Computed values

orthorhombic Bi1 Mg2 N4 Sb1 [Pmn21, orthorhombic] by HSE06 -> conventional cell volume (Z = 2) 238.7 Å³
ZnLa2VO6 [R-3] by r²SCAN -> unit cell volume (hexagonal axes, Z = 3) 361.0 Å³, volume per atom 12.03 Å³
SnPtS2SeTe [Cm] by HSE06+D3(BJ) -> cell volume (12 atoms) 260.1 Å³
orthorhombic Mn2 O1 Te1 [Pmm2, orthorhombic] by PBEsol -> volume of the conventional unit cell (Z = 1) 67.86 Å³
TaTiSi3C5 [Cm] by PET-OMat-S (machine-learned potential) -> cell volume (Z = 2) 235.9 Å³
Sc2ZnSiO6 [R3] by HSE06 -> unit cell volume (hexagonal axes) 326.0 Å³, number of atoms in the cell 30
TaNbO4 [I41] by r²SCAN -> unit cell volume (48 atoms) 561.1 Å³
monoclinic Al6 Co2 Ni3 Ru1 [P2/m, monoclinic] by CHGNet 0.3.0 (machine-learned potential) -> volume of the unit cell 146.2 Å³, number of formula units Z 1
trigonal C8 Pb1 Si7 [P3m1, trigonal] by PBE -> volume of the unit cell (16 atoms) 182.1 Å³, volume per atom 11.38 Å³
half-Heusler LiMgP [F-43m] by r²SCAN -> cell volume (12 atoms) 214.2 Å³
La3IrO7 [Cmcm] by PBEsol -> unit-cell volume 623.7 Å³, number of atoms in the cell 44, volume per atom 14.18 Å³
triclinic ordered Ca0.5Ba0.5PTe1.5Se1.5 [P1, triclinic] by PET-MAD-S 1.6+D3(BJ) (machine-learned potential) -> volume of the unit cell (10 atoms) 301.3 Å³, volume per atom 30.13 Å³
hexagonal Au1 Ge1 Sc1 [P63mc, hexagonal] by PET-OMat-S (machine-learned potential) -> unit cell volume (Z = 2) 114.0 Å³, volume per atom 19.01 Å³
cubic Cr3Si (trichromium silicide) [Fm-3m, cubic] by MACE-MPA-0 (machine-learned potential) -> unit cell volume (16 atoms) 181.7 Å³
cubic SiB6 (silicon hexaboride) [Pm-3m, cubic] by PET-MAD-S 1.6 (machine-learned potential) -> unit cell volume 69.35 Å³, number of atoms in the cell 7
tetragonal Au4 O4 V1 [I-42m, tetragonal] by PBEsol -> volume of the conventional unit cell (Z = 2) 267.8 Å³, volume per atom 14.88 Å³
trigonal Hf1 S6 Ti1 Zr1 [P3m1, trigonal] by HSE06+D3(BJ) -> unit cell volume 181.7 Å³, number of atoms in the cell 9
orthorhombic Co1 Mn1 Ni1 Pd1 [Pmmm, orthorhombic] by PET-OMat-S (machine-learned potential) -> unit-cell volume 50.09 Å³, number of formula units Z 1, volume per atom 12.52 Å³
hexagonal Li1 Na1 S1 [P63/mmc, hexagonal] by r²SCAN+rVV10 -> cell volume 103.9 Å³, number of atoms in the cell 6, volume per atom 17.32 Å³
orthorhombic Ni2 W1 [Cmcm, orthorhombic] by LDA -> volume of the unit cell 140.4 Å³, number of formula units Z 4, volume per atom 11.70 Å³
hexagonal Mn1 Ra1 S3 [P63/mmc, hexagonal] by r²SCAN -> unit cell volume 233.0 Å³, number of atoms in the cell 10, volume per atom 23.30 Å³
MgTi2Pt2 [Immm] by PBEsol -> conventional cell volume 165.5 Å³, number of atoms in the cell 10
InGaNSb [Pmm2] by MACE-MPA-0 (machine-learned potential) (remark: doubtful: it relaxed to a cell whose proportions differ from the given one's by over 8%) -> cell volume 86.01 Å³, number of atoms in the cell 4
orthorhombic Ca1 S1 Te4 [Cmcm, orthorhombic] by r²SCAN -> unit cell volume 885.7 Å³, number of formula units Z 4
rhombohedral C1 Se1 Y2 [R-3m, rhombohedral] by HSE06 -> cell volume (hexagonal axes) 240.6 Å³, number of formula units Z 3, volume per atom 20.05 Å³
monoclinic Mo1 Si4 Ti2 Zr1 [Pm, monoclinic] by PET-OMAD-S (machine-learned potential) -> volume of the conventional unit cell 119.6 Å³, number of formula units Z 1
tetragonal Ba1 P2 Rh1 Ru1 [I-4m2, tetragonal] by r²SCAN -> unit cell volume 199.4 Å³, number of formula units Z 2, volume per atom 19.94 Å³
double perovskite Cs2CuBiCl6 [Fm-3m] by HSE06 -> unit-cell volume (Z = 4) 1183 Å³
orthorhombic Al1 La2 Sn1 [Amm2, orthorhombic] by r²SCAN -> conventional cell volume 248.9 Å³, number of atoms in the cell 8
tetragonal Ba1 Gd1 O1 [P4/nmm, tetragonal] by r²SCAN -> cell volume 839.5 Å³, number of atoms in the cell 24, volume per atom 34.98 Å³
orthorhombic Ag2 Au1 Sn1 [Cmcm, orthorhombic] by PET-OMat-S (machine-learned potential) -> cell volume V 321.5 Å³, number of atoms in the cell 16, volume per atom 20.09 Å³
γ′-TiCo3 by PBEsol -> cell volume V 44.45 Å³, number of atoms in the cell 4, volume per atom 11.11 Å³